Computed values

Formula  Symmetry  Functional  Absorption cross section per particle volume (C_abs/V) for a small sphere immersed in water, 400 to 700 nm [μm²/μm³]  Absorption cross section per particle volume (C_abs/V) for a small sphere immersed in water, 700 to 1350 nm [μm²/μm³]
Ir3Au2In8  Cmmm  r2SCAN meta-GGA  18  5.6
Pd9AgZn2  P4/mmm  r2SCAN meta-GGA  19  4.2
La2CuAu3Ge4  P-4m2  r2SCAN meta-GGA  15  6.5
tetragonal Ta2Nb2Pd  No. 139  r2SCAN meta-GGA  14  3.2
orthorhombic Sc3As2  No. 62  r2SCAN meta-GGA  12  7.8
orthorhombic ordered Zr0.5Ti0.5Mo7  No. 65  r2SCAN meta-GGA  9.8  3.6
orthorhombic Y2Co2IrB6  No. 65  r2SCAN meta-GGA  15  5.1
orthorhombic CuAl2  No. 62  r2SCAN meta-GGA  7.2  2.5
orthorhombic MgRhGe  No. 62  r2SCAN meta-GGA  18  5.2
trigonal La3Bi2S  No. 164  r2SCAN+rVV10  12  6.5
orthorhombic LaHf4N6  No. 63  r2SCAN meta-GGA  2.4  16
tetragonal Sc5CuAu4  No. 123  r2SCAN meta-GGA  26  9.2